DFT results

Compound & Space group & Functional & Result \\
\hline
Cu3(TeO3)2I2 & C2/m & r2SCAN+rVV10 & mh* (DOS) 4.7 m_e; valence band effective density of states Nv at 300 K 2.6e+20 cm^-3; energy offset ΔE to the next same-spin valence band 0.01 eV \\
MgN2I2 & C2/m & r2SCAN+rVV10 & mh* (DOS) 5.2 m_e; valence band effective density of states Nv at 300 K 3e+20 cm^-3; energy separation between the two highest valence bands 0.00 eV \\
Mg(HSO4)2·H2O & P21/c & r2SCAN+rVV10 & mh* (DOS) 23 m_e; valence band effective density of states Nv at 300 K 2.7e+21 cm^-3; energy separation between the two highest valence bands 0.00 eV \\
CuSnAsSe3 & P2_1/m & r²SCAN & mh* (DOS) 1.3 m_e; valence band effective density of states Nv at 300 K 3.6e+19 cm^-3; energy separation between the two highest valence bands 0.23 eV \\
C8H4KNO2 & P2_1/c & r2SCAN+rVV10 & mh* (DOS) 7.0 m_e; valence band effective density of states Nv at 300 K 4.6e+20 cm^-3; energy separation between the two highest valence bands 0.00 eV \\